DFT results

Formula, Space group, System, Theory, Remark, Total magnetic moment per atom [μ_B/atom]
TlEr, "Pm-3m, No. 221", -, PBEsol+SOC, -, 1.13
CuF3, "C2/m, No. 12", -, r2SCAN+rVV10, -, 0.00
PtRuTb2, "P4/mmm, No. 123", -, r2SCAN+rVV10, 4f moments left out, 0.00
InGeSiAs, "I212121, No. 24", -, DFT (r2SCAN), -, 0.00
VHf2S5Te, "P3m1, No. 156", -, DFT (r2SCAN), -, 0.13
BiPu3H3, "Pm-3n, No. 223", -, DFT (r2SCAN), -, 2.57
V5Ge3, "P63/mcm, No. 193", +1% uniaxial strain parallel to [1-100], DFT (r2SCAN), doubtful, 0.29
Ga4Co5Fe, "P4/mmm, No. 123", -, DFT (r2SCAN), -, 0.50
TiHf2O6, "C2/c, No. 15", -, r2SCAN+U, -, 0.00
Zn2CuYb, "Cmcm, No. 63", -, DFT (r2SCAN), -, 0.00
Ge2Te3, "P-31m, No. 162", -, DFT (r2SCAN), -, 0.00
NiMnPd6S8, "P2/m, No. 10", -0.5% uniaxial strain parallel to [100], DFT-PBEsol, -, 0.22